Formula & Symmetry & System & Theory & Remark & Result \\
\hline
AlPd2Zr2Sb & I-42d, tetragonal & p-type conduction & r2SCAN + spin-orbit coupling & The undoped crystal's own electrons and holes change the coefficient by 10 μV/K or more up to 10¹⁹ per cm³ at 600 K and up to 10²⁰ at 900 K, and the second set's often at heavier doping and lower temperature too. Those values, of which some even have their sign reversed, hang on the gap, and on giving electrons and holes the same relaxation time. HSE06 gives these bands a gap of 0.79 eV & peak relaxation-time-normalized power factor at 300 K 24 ×10¹⁰ W/(m K² s); peak relaxation-time-normalized power factor at 600 K 40 ×10¹⁰ W/(m K² s); peak relaxation-time-normalized power factor at 900 K 46 ×10¹⁰ W/(m K² s) \\
c-BN(110) with a Ta2AlC overlayer & - & - & r²SCAN & - & specific interface energy γi 2.68 J/m2 \\
layered perovskite Ti2Ca3O7 & - & point defect V_Ti & r2SCAN with HSE06 band edges & further charges may be stable & E(0/4−) - E_VBM 1.58 eV; E_CBM - E(0/4−) 2.48 eV \\
romarchite (SnO) & - & nearest-neighbor K_Sn–F_O pair & HSE06 & - & binding energy of the complex (positive means attraction) for EF at the VBM 0.56 eV; binding energy of the complex (positive means attraction) for EF at midgap 0.56 eV; binding energy of the complex (positive means attraction) for EF at the CBM 0.56 eV; binding energy of the complex (positive means attraction) for neutral defects 1.18 eV \\
Rb2SrTe2O6 & R-3m, rhombohedral & - & r²SCAN & - & electron effective mass for density of states calculations 6.5 m_e; effective density of states for electrons at T = 300 K 4.2e+20 cm^-3; gap to the next-higher conduction band 0.46 eV; hole effective mass 6.4 m_e; mh* (DOS) 13 m_e; hole effective density of states (Nv) at 300 K 1.2e+21 cm^-3 \\
CoZr4P & P4/mcc, tetragonal & - & r²SCAN & - & unscreened Drude plasma energy 2.74 eV; minimum unscreened ħω_p over polarizations 2.32 eV; lowest plasmon excitation energy 17.63 eV; plasmonic FOM (−Re ε/Im ε) at 633 nm 0.02; opaque-surface solar absorptance α_sol 40 %; visible light transmission (VLT) through a 10 nm film 22 % \\
InCuSiSe4 & I-4, tetragonal & - & r²SCAN & - & powder SHG coefficient 47.2 pm/V; largest second-harmonic generation d coefficient for all-parallel polarisations 64.5 pm/V; nonlinear optical Miller delta δM 0.167 pm/V \\
RuTlO4Cl & C2/m, monoclinic & - & r2SCAN+rVV10 & - & distance to the convex hull 141 meV atom⁻¹; cohesive energy Ec 3.91 eV per atom; theoretical density 5.09 g/cc; spin-orbit-corrected formation energy per atom -0.781 eV per atom \\
In3Pt2Ti3 & P-62m, hexagonal & - & r²SCAN & - & net magnetization 0.07 μB per atom \\
La3NOS2 & C2/m, monoclinic & - & r²SCAN & - & formation energy per atom -2.67 eV per atom \\
Ra2EuTeO6 & Fm-3m & - & r²SCAN & - & absorptive part of the interband relative permittivity at 0.5 eV 9.2; absorptive part of the interband relative permittivity at 0.75 eV 6.7; absorptive part of the interband relative permittivity at 1 eV 2.7; absorptive part of the interband relative permittivity at 1.25 eV 0.38; absorptive part of the interband relative permittivity at 1.5 eV 0.03; absorptive part of the interband relative permittivity at 2 eV 0.00 \\
SnSr4Te5 & R-3m, rhombohedral & - & r²SCAN & - & theoretical density 4.995 g/cc; nearest-neighbor distance averaged over all atoms 3.316 Å; a-axis lattice constant 4.702 Å; unit-cell parameter c 57.66 Å; average distance from the Sr site to its 6 nearest neighbors 3.344 Å \\
Ru2La5 & C2/c, monoclinic & - & r²SCAN & - & EFG Vzz (Ru) 11.6 ×10²¹ V/m²; EFG asymmetry (Ru) 0.24; modulus of the ruthenium nuclear quadrupole coupling e²Qq/h 129 MHz; Ru NQR frequency ν_NQR (highest line) 38.3 MHz \\
Ni7Co2La3 & R-3m, rhombohedral & - & r²SCAN & - & net magnetization 0.00 μB per atom \\
LaB2O4Cl (001) & P-1, triclinic & - & r2SCAN+rVV10 & - & surface energy 0.42 J/m2 \\
cubic V3Si(110) grown on tetragonal AgGaSe2(110) & - & - & r2SCAN+rVV10 & - & shortest interfacial contact distance 2.42 Å; potential step due to the interface dipole -1.14 eV \\
NaCrF4 & P21/c & - & r2SCAN+U & - & bulk-to-shear modulus ratio 2.64; speed of sound (longitudinal) 4.74 km s⁻¹; shear sound velocity 2.38 km s⁻¹; vm 2.67 km s⁻¹; Debye temperature 343 K; minimum lattice contribution to the thermal conductivity 0.99 W/mK \\
ZnBiAgO4 & Imma, orthorhombic & - & HSE06 & - & calculated band gap Eg 0.40 eV \\
SnHfS3 & Pnma, orthorhombic & - & HSE06 + spin-orbit coupling & - & 900 K conductivity-to-relaxation-time ratio (undoped) 0.00031 ×10¹⁸ per Ω m s \\
V & Pm-3n, cubic & - & r²SCAN & - & absorptive part of the interband relative permittivity at 0.5 eV 149; absorptive part of the interband relative permittivity at 0.75 eV 92; absorptive part of the interband relative permittivity at 1 eV 62; absorptive part of the interband relative permittivity at 1.25 eV 44; absorptive part of the interband relative permittivity at 1.5 eV 40; absorptive part of the interband relative permittivity at 2 eV 29 \\
Zn5Rh8B4 & Cmmm, orthorhombic & - & r²SCAN & - & modulus of rigidity 86.5 GPa; modulus of elasticity 229 GPa; negative ratio of transverse to axial strain 0.32; theoretical density 9.78 g/cc; K 216 GPa; A^U 0.28 \\
Ni4Zr3Si2 & P-62m, hexagonal & - & r²SCAN & - & product of resistivity and electron mean free path along the least favourable axis 28.6 ×10⁻¹⁶ Ω m² \\
CuHf4Si4 (001) & C2/m, monoclinic & HfSi termination above HfSi and Cu & r²SCAN & - & outward shift δz of outer Hf atoms with respect to mid-slab -0.11 Å; outward shift δz of outer Si atoms with respect to mid-slab 0.10 Å \\
Cu2Pd3Ca & P6/mmm, hexagonal & - & r²SCAN & - & Fermi-level density of states 0.37 per eV per atom \\